Calculated properties

cubic titanium dioxide [Fm-3m, no. 225] was studied in DFT-LDA (remark: doubtful: it includes the strain energy of another functional's geometry), where its energy relative to the anatase structure equals 214.1 meV/atom.